At the r2SCAN level, Ge2TcO6 in P2_1/c shows a density of 6.34 g/cm³, an energy above competing phases of 19 meV/atom and a cohesive energy of 5.20 eV/atom.
At the r2SCAN level, Cs2AgPbF6 in Fm-3m shows a colour CIELAB (L*) of 7, a colour CIELAB (a*) of 30, a colour CIELAB (b*) of -13 and a colour CIELAB (C*) of 33.